Calculated properties

Formula & Symmetry & Theory & Result \\
\hline
rhombohedral iron(III) bromide (FeBr$_3$) & No. 148 & GGA-PBE & unit cell volume (hexagonal axes) 779.8 Å³; number of formula units Z 6 \\
hexagonal Y$_3$CuGeSe$_7$ & No. 173 & r2SCAN+rVV10 & unit cell volume 553.4 Å³; number of formula units Z 2 \\
triclinic C$_5$H$_{15}$NO$_7$P$_2$ & No. 2 & r2SCAN+rVV10 & unit cell volume (Z = 2) 507.0 Å³ \\
monoclinic Nb$_9$Fe$_2$Ru & No. 12 & PET-OMat-S (machine-learned potential) & unit cell volume 399.1 Å³; number of formula units Z 2 \\
monoclinic Cu$_2$NI & No. 5 & GGA-PBEsol & unit cell volume 154.4 Å³; number of atoms in the cell 8 \\
hexagonal Mg$_2$RuGa & No. 194 & r²SCAN & unit cell volume (8 atoms) 139.7 Å³ \\
cubic Na$_3$In$_3$Sn$_5$ & No. 215 & r2SCAN+rVV10 & unit cell volume 320.2 Å³; number of atoms in the cell 11 \\
tetragonal MoPd$_{12}$Ga$_3$ & No. 123 & r²SCAN & unit cell volume (Z = 1) 235.5 Å³ \\
Cs2NaInCl6 & Fm-3m & GGA-PBE & unit cell volume (Z = 4) 1240 Å³ \\
tetragonal AgGaSeTe & No. 99 & DFT-LDA & unit cell volume 85.65 Å³; number of formula units Z 1 \\
orthorhombic Sr$_2$ZnCdC$_4$N$_8$ & No. 38 & SevenNet-0 (machine-learned potential) & unit cell volume 509.6 Å³; number of formula units Z 2 \\
rhombohedral FeCuSb$_2$O$_6$ & No. 146 & GGA-PBEsol & unit cell volume (hexagonal axes, 30 atoms) 395.0 Å³; volume per atom 13.17 Å³ \\